DFT results

The vacancy–Si complex (VO–SiGe) in α-quartz GeO2 in P3_121, #152 was studied in PBE0, where its binding energy ((Si_Ge–V_O)⁰ from Si_Ge⁰ + V_O⁰, isolated defects minus complex) equals -1.02 eV. Be on Si's site next to Ge on Si's site in 4H-SiC in P63mc was studied in hybrid DFT (HSE06), where its binding energy (EF at the VBM, isolated defects minus complex) equals 0.00 eV, its binding energy (EF at midgap, isolated defects minus complex) equals -0.01 eV, its binding energy (EF at the CBM, isolated defects minus complex) equals -0.01 eV and its binding energy (neutral pair from neutral constituents, isolated defects minus complex) equals 0.00 eV. A silicon–oxygen divacancy (VSi–VO) in N2OSi2 in Cmc2_1, #36 was studied in PBE0 (remark: v_Si can rearrange into a lower defect), where its binding energy ((V_O–V_Si)⁰ from V_O⁰ + V_Si⁰, isolated defects minus complex) equals 3.10 eV and its binding energy ((V_O–V_Si)⁻ from V_O⁰ + V_Si⁻, isolated defects minus complex) equals 3.67 eV. The Cl–Be complex (ClO–BeGa) in β-Ga2O3 in C2/m, #12 was studied in PBE0, where its binding energy ((Be_Ga–Cl_O)²⁺ from Be_Ga⁺ + Cl_O⁺, isolated defects minus complex) equals 0.56 eV, its binding energy ((Be_Ga–Cl_O)⁺ from Be_Ga⁰ + Cl_O⁺, isolated defects minus complex) equals 0.77 eV and its binding energy ((Be_Ga–Cl_O)⁰ from Be_Ga⁻ + Cl_O⁺, isolated defects minus complex) equals 1.41 eV. The Sb–B complex (SbSi–BSi) in zinc-blende Si0.5Ge0.5 (ordered alloy phase) was studied in DFT (r2SCAN) (remark: B_Si(-1) can rearrange into a lower defect), where its binding energy ((B_Si–Sb_Si)⁰ from B_Si⁻ + Sb_Si⁺, isolated defects minus complex) equals 0.35 eV. Within hybrid DFT (HSE06), Mg on Ga's site next to Si on Ga's site in zinc-blende GaAs in F-43m is found to have a binding energy (EF at the VBM, isolated defects minus complex) of 0.32 eV, a binding energy (EF at midgap, isolated defects minus complex) of 0.32 eV, a binding energy (EF at the CBM, isolated defects minus complex) of 0.32 eV and a binding energy (neutral pair from neutral constituents, isolated defects minus complex) of 1.67 eV. The S–S complex (SAs–SAs) in CuAu-I ordered In0.5Ga0.5As in P-4m2, #115 (ordered alloy phase) was studied in hybrid DFT (HSE06), where its binding energy (EF at the VBM, isolated defects minus complex) equals -0.24 eV, its binding energy (EF at midgap, isolated defects minus complex) equals -0.24 eV, its binding energy (EF at the CBM, isolated defects minus complex) equals -0.24 eV and its binding energy (neutral pair from neutral constituents, isolated defects minus complex) equals -0.24 eV. Within hybrid DFT (HSE06), Zn on Ga's site next to interstitial H in zinc-blende GaSb in F-43m is found to have a binding energy ((Zn_Ga–H_i)⁰ from Zn_Ga⁻ + H_i⁺, isolated defects minus complex) of 0.54 eV.